Simulation summary

the HfSi(001)/CeO2(111) interface was studied in r2SCAN+rVV10 (remark: this method failed a lab check: work of separation), where its work of separation (WoS) equals 2.35 J/m^2.

I4/mcm CuAl2(110) on Pm-3m Ni3Si(100), fit 3 was studied in r2SCAN+rVV10, where its work of separation (WoS) equals 4.85 J/m^2, its shortest nearest-neighbor distance across the interface equals 2.25 Å and its contact potential V_c equals -0.523 eV.